crystal  space group  system  method  Weiss temperature θ from a fit to spin-configuration energies [K]
Mn4VO10  P4_2/mnm  transition: Néel  r²SCAN+U fit to orders  -13